Simulation summary

compound & space group & case & method & remark & result \\
\hline
CsTlCl3 & #225 & gap: HSE06, wavelength: 1064, thickness: 500 & r2SCAN+rVV10 with independent particles and HSE06's gap, where absorption reaches 1 per μm & by direct transitions alone, 0.66 eV above the indirect gap & photon energy at which absorption reaches 1 per μm 2.16 eV \\
Cs2TeSe2 & Imm2 & gap: HSE06, wavelength: 589, thickness: 500 & r2SCAN+rVV10 with independent particles and HSE06's gap, where absorption reaches 1 per μm & by direct transitions alone, 1.20 eV above the indirect gap & photon energy at which absorption reaches 1 per μm 2.62 eV \\
Pb2(BO3)F & #1 & gap: HSE06, wavelength: 589, thickness: 500 & r2SCAN with independent particles and HSE06's gap, where absorption reaches 1 per μm & by direct transitions alone, 0.18 eV above the indirect gap & photon energy at which absorption reaches 1 per μm 4.31 eV \\
Ca2TiSiO6 & #225 & - & an independent-particle absorption spectrum (r2SCAN, shifted to G0W0's gap) & - & photon energy at which absorption reaches 1 per μm 4.88 eV; birefringence at 230 nm 0.000; refractive index at 230 nm 2.72; computed height of the onset of absorption above the band gap 0.17 eV \\
orthorhombic ZnCl2 & - & - & r2SCAN+D4 with independent particles and r2SCAN+D4's gap, where absorption reaches 1 per μm & - & photon energy at which absorption reaches 1 per μm 4.73 eV \\
In2(BF4)F & #58 & - & r2SCAN with independent particles and HSE06's gap, where absorption reaches 1 per μm & by direct transitions alone, 0.11 eV above the indirect gap & photon energy at which absorption reaches 1 per μm 4.07 eV \\
Hf2SeS3 & R-3m & - & r2SCAN+rVV10 with independent particles and r2SCAN+rVV10's gap, where absorption reaches 1 per μm & - & photon energy at which absorption reaches 1 per μm 1.52 eV \\
ThTiBr8 & #82 & - & r2SCAN+rVV10 with independent particles and HSE06's gap, where absorption reaches 1 per μm & by direct transitions alone, 0.05 eV above the indirect gap & photon energy at which absorption reaches 1 per μm 2.62 eV \\
Sr2TaVO6 & #12 & gap: own, wavelength: 589, thickness: 500 & r2SCAN+U with independent particles and r2SCAN+U's gap, where absorption reaches 1 per μm & by direct transitions alone, 0.40 eV above the indirect gap & photon energy at which absorption reaches 1 per μm 1.50 eV \\
La3BiS6 & #11 & gap: HSE06, wavelength: 589, thickness: 500 & r2SCAN+rVV10 with independent particles and HSE06's gap, where absorption reaches 1 per μm & by direct transitions alone, 0.46 eV above the indirect gap & photon energy at which absorption reaches 1 per μm 2.20 eV \\
Ca2HgAs2 & #36 & - & an independent-particle absorption spectrum (r2SCAN+rVV10, shifted to HSE06's gap) & - & photon energy at which absorption reaches 1 per μm 1.16 eV; electronic permittivity by independent particles 11.01; spread of the onset of absorption between polarisations 0.21 eV; computed height of the onset of absorption above the band gap 0.23 eV \\
vacancy-ordered double perovskite Rb2PdBr6 & - & - & an independent-particle absorption spectrum (r2SCAN, shifted to HSE06's gap) & by direct transitions alone, 0.61 eV above the indirect gap & photon energy at which absorption reaches 1 per μm 1.86 eV \\
K3Ag3N2 & R-3m & - & an independent-particle absorption spectrum (r2SCAN, shifted to HSE06's gap) & - & photon energy at which absorption reaches 1 per μm 1.76 eV; electronic permittivity by independent particles 6.31; spread of the onset of absorption between polarisations 0.87 eV; computed height of the onset of absorption above the band gap 0.02 eV \\
thoreaulite (SnTa2O6) & - & gap: G0W0, wavelength: 589, thickness: 500 & r2SCAN+rVV10 with independent particles and G0W0's gap, where absorption reaches 1 per μm & by direct transitions alone, 0.10 eV above the indirect gap & photon energy at which absorption reaches 1 per μm 3.81 eV \\
InSn2I5 & #140 & - & r2SCAN+rVV10 with independent particles and HSE06's gap, where absorption reaches 1 per μm & by direct transitions alone, 0.52 eV above the indirect gap & photon energy at which absorption reaches 1 per μm 2.35 eV \\
SrCeN2 & #166 & - & r2SCAN with independent particles and r2SCAN's gap, where absorption reaches 1 per μm & by direct transitions alone, 0.15 eV above the indirect gap & photon energy at which absorption reaches 1 per μm 1.57 eV \\
ZnC4O4 & #82 & gap: HSE06, wavelength: 589, thickness: 500 & r2SCAN with independent particles and HSE06's gap, where absorption reaches 1 per μm & by direct transitions alone, 0.33 eV above the indirect gap & photon energy at which absorption reaches 1 per μm 4.28 eV \\
K4HfTe3Cl2 & #63 & gap: own, wavelength: 589, thickness: 500 & r2SCAN+rVV10 with independent particles and r2SCAN+rVV10's gap, where absorption reaches 1 per μm & - & photon energy at which absorption reaches 1 per μm 0.73 eV \\
Sr2MgWO6 & #87 & - & r2SCAN with independent particles and HSE06's gap, where absorption reaches 1 per μm & - & photon energy at which absorption reaches 1 per μm 4.71 eV \\
YSF & P63/mmc & - & r2SCAN with independent particles and HSE06's gap, where absorption reaches 1 per μm & by direct transitions alone, 0.79 eV above the indirect gap & photon energy at which absorption reaches 1 per μm 4.37 eV \\
Ba2AlH7 & #15 & gap: G0W0, wavelength: 589, thickness: 500 & r2SCAN with independent particles and G0W0's gap, where absorption reaches 1 per μm & by direct transitions alone, 0.15 eV above the indirect gap & photon energy at which absorption reaches 1 per μm 5.21 eV \\
LiAlS2 & #122 & gap: HSE06, wavelength: 589, thickness: 500 & r2SCAN+rVV10 with independent particles and HSE06's gap, where absorption reaches 1 per μm & - & photon energy at which absorption reaches 1 per μm 5.28 eV \\
ScSBr & #63 & - & r2SCAN with independent particles and HSE06's gap, where absorption reaches 1 per μm & by direct transitions alone, 0.17 eV above the indirect gap & photon energy at which absorption reaches 1 per μm 3.39 eV \\
SrGaGeH & P3m1 & - & r2SCAN with independent particles and r2SCAN's gap, where absorption reaches 1 per μm & by direct transitions alone, 0.18 eV above the indirect gap & photon energy at which absorption reaches 1 per μm 1.04 eV \\